{"formula": "dioxygen monofluoride", "sg": "Cm", "xc": "HSE", "theoretical minimum direct energy gap [eV]": 3.90}
{"formula": "strontium metasilicate", "sg": "P-1", "xc": "r²SCAN", "VBM shift per unit temperature at 300 K excluding lattice expansion [meV/K]": 0.84, "zero-point shift ΔE_VBM without lattice expansion [meV]": 459, "phonon-induced shift of the valence band top at T = 300 K in a fixed cell [meV]": 619}
{"formula": "Mg12RhZn6", "sg": "R-3", "xc": "r²SCAN", "unscreened Drude plasma energy [eV]": 4.48, "lowest bare plasma energy over all polarisations [eV]": 4.13, "lowest bulk plasmon energy [eV]": 11.48, "plasmonic quality factor −ε1/ε2 at 633 nm": 0.97, "solar-weighted absorptance of an optically thick sample [%]": 22, "luminous transmittance of a 10 nm thick film [%]": 16}
{"formula": "K2Pb2Ge2O7", "sg": "P-3", "case": "p-type transport", "xc": "HSE06 with spin–orbit coupling", "Seebeck coefficient α for a doping density of 1e+18/cm³ at 300 K [μV/K]": 682, "Seebeck coefficient α for a doping density of 1e+19/cm³ at 300 K [μV/K]": 484, "Seebeck coefficient α for a doping density of 1e+20/cm³ at 300 K [μV/K]": 286, "Seebeck coefficient α for a doping density of 1e+21/cm³ at 300 K [μV/K]": 100}
{"formula": "TiVCAs", "sg": "P-6m2", "xc": "r²SCAN", "average Ti Bader charge [e]": 1.58, "average V Bader charge [e]": 1.35, "average C Bader charge [e]": -1.88, "average As Bader charge [e]": -1.05}
{"formula": "FeIr3Al4", "sg": "P4/mmm", "xc": "r²SCAN", "Fe 3d PDOS at EF (states/eV/Fe atom)": 0.77, "Ir 5d PDOS at EF (states/eV/Ir atom)": 0.13, "Al 3p PDOS at EF (states/eV/Al atom)": 0.075}
{"formula": "SrIrSi", "sg": "P4/nmm", "case": "(100) slab, 10.2 Å thin film", "xc": "GGA-PBEsol", "WF [eV]": 3.2}
{"formula": "Pb4Se3Te", "sg": "R-3m", "xc": "MS1", "theoretical minimum vertical band gap [eV]": 0.608}
{"formula": "SrPt2Al", "sg": "Pnma", "xc": "r²SCAN", "size of the Al NMR quadrupolar coupling CQ [MHz]": 5.01, "maximum aluminum nuclear quadrupole resonance (NQR) frequency [MHz]": 1.46}
{"formula": "HgZnS2", "sg": "Cm", "case": "zinc vacancy (V_Zn), 2a position with (x, y, z) = (0.75, 0, 0.24)", "xc": "HSE", "remark": "further charges may be stable", "transition level ε(4+/2+) measured from the VBM [eV]": 0.18, "transition level ε(4+/2+) measured down from the CBM [eV]": 1.34, "transition level ε(2+/0) measured from the VBM [eV]": 0.56, "transition level ε(2+/0) measured down from the CBM [eV]": 0.96, "transition level ε(0/2-) measured from the VBM [eV]": 0.73, "transition level ε(0/2-) measured down from the CBM [eV]": 0.79}
{"formula": "Cs2Mo3O10", "sg": "C2/c", "xc": "r²SCAN", "crystal density [g/cm³]": 4.05, "energy above the convex hull of competing phases [meV atom⁻¹]": -8, "E_coh per atom [eV/atom]": 5.33}
{"formula": "Pd2PtSn4", "sg": "C2/m", "xc": "r²SCAN", "lightness in the CIE L*a*b* color space": 82, "a*": 1, "color parameter b*": 4, "colour coordinate C* (CIELAB)": 4}
{"formula": "Ti2IrZn", "sg": "P4/mmm", "xc": "r²SCAN", "average Ti Bader charge [e]": 1.39, "average Ir Bader charge [e]": -2.11, "average Zn Bader charge [e]": -0.66}
{"formula": "thallium dihydrogen phosphate", "sg": "P21/c", "xc": "HSE", "theoretical minimum direct energy gap [eV]": 5.56, "theoretical SOC-corrected band gap [eV]": 5.28, "theoretical minimum vertical band gap in the presence of SOC [eV]": 5.32}
{"formula": "BaRh2Ge2", "sg": "I4/mmm", "xc": "r²SCAN", "theoretical bandgap [eV]": 0.0}
{"formula": "Rh(001) on Sc2Si2O7(111) (thortveitite structure)", "xc": "r²SCAN+rVV10 with HSE06 band edges", "n-type barrier height [eV]": 2.68}